Calculations on Th6Mn23-type Y6Fe23 with r2SCAN + spin-orbit coupling yield a local orbital moment on Y for spin quantisation along the a axis of -0.003 Bohr magnetons.
With HSE06, we obtain for monoclinic Sr2RhPuO6 (No. 14) a computed band gap of 1.87 eV.
With HSE06 + spin-orbit coupling, we obtain for the junction between In0.4375Ga0.5625As0.125P0.875 and MgS0.75Se0.125Te0.125 (substrate: GaAs(110)) a ΔEv (In0.4375Ga0.5625As0.125P0.875 relative to MgS0.75Se0.125Te0.125) of 1.072 eV, a computed bandgap of In0.4375Ga0.5625As0.125P0.875 of 1.813 eV and a computed bandgap of MgS0.75Se0.125Te0.125 of 3.281 eV.
With r2SCAN, of the electrons alone, at long wavelengths, we obtain for monoclinic AcSiSe3 (No. 14) a birefringence Δn of 0.029 and an index of refraction of 2.519.
Calculations on hexagonal La6NiSb2 (No. 189) with r2SCAN+rVV10 yield a Sb 5s orbital occupancy per atom of 1.5, an occupied Sb 5s band center relative to the Fermi level of -9.26 eV, a Sb 5p orbital occupancy per atom of 3.6 and an occupied Sb 5p band center relative to the Fermi level of -2.60 eV.
Calculations on K2PaSe3 (C2/m) with r2SCAN+rVV10 yield a closest Pa–Se contact distance of 2.89 Å and a closest K–Se contact distance of 3.15 Å.
Calculations on rhombohedral Al2AsSb (No. 160) with r2SCAN yield a mean atomic volume of 26.1 Å³/atom.
With r2SCAN, we obtain for the (110) facet of orthorhombic Zr4N (No. 64) (11.1 Å film) an average distance from each atom to its closest neighbor of 2.207 Å, an extent of the slab's atomic coordinates along the surface normal of 9.769 Å and a shortest interatomic distance of 2.069 Å.
With r2SCAN, we obtain for monoclinic Ba5C2F2 (No. 8) a formation energy per atom of -1.42 eV atom⁻¹.
Calculations on the neutral Bi vacancy (V_Bi) in rhombohedral CdAlBiTe (No. 160) (Bi-rich) with r2SCAN+rVV10 (remark: ends as Cd on Bi's site beside a vacancy of Cd) yield a formation energy before relaxation of 3.58 eV and a change in net magnetic moment of 1 Bohr magnetons.
With r2SCAN+rVV10, we obtain for tetragonal Sr2CaAg3Bi4 (No. 115) an absorption cross section per unit volume of a small sphere in water from 400 to 700 nm of 13 μm²/μm³ and an absorption cross section per unit volume of a small sphere in water from 700 to 1350 nm of 9.1 μm²/μm³.
Calculations on YScAl2O6 (R-3) with HSE06+BSE yield a binding energy E_bind of the lowest momentum-direct exciton of 1.127 eV, an E_opt (first bright exciton) of 5.758 eV and a refractive index at λ = 589 nm from the Bethe–Salpeter equation of 1.957.
With GAM, we obtain for tetragonal NaK3S2 (No. 115) (remark: doubtful) a hole effective mass mh* harmonically averaged over directions of 3.724 m₀.
Calculations on cubic SrCaAlGa (No. 216) with SevenNet-0 (machine-learned potential) yield a wavenumber of the lowest-lying optical phonon at the Brillouin zone centre (negative if imaginary) of -32.54 cm⁻¹.
With r2SCAN, we obtain for RhPt2Cu (R-3m) a real part of the dielectric function at 633 nm of -19 and a dielectric loss factor ε″ at 633 nm wavelength of 22.
With r2SCAN, we obtain for monoclinic NiPtGe2 (No. 11) a density of states at the Fermi level with spin-orbit coupling of 0.38 per eV per atom.